{"formula": "TaNbO4", "sg": "Cmmm", "xc": "DFT-PBEsol", "volume of the conventional unit cell [Å³]": 140.0, "number of atoms in the cell": 12}
{"formula": "LiYTe2", "sg": "R-3m", "xc": "DFT-PBEsol", "volume of the conventional unit cell (hexagonal axes) [Å³]": 329.9, "number of formula units Z": 3}
{"formula": "Mo3Al2", "sg": "P4/mbm", "xc": "DFT-r2SCAN", "volume of the conventional unit cell (Z = 2) [Å³]": 152.0}
{"formula": "ZnSn3", "sg": "I4/mmm", "xc": "rev-vdW-DF2", "volume of the conventional unit cell (Z = 2) [Å³]": 199.0}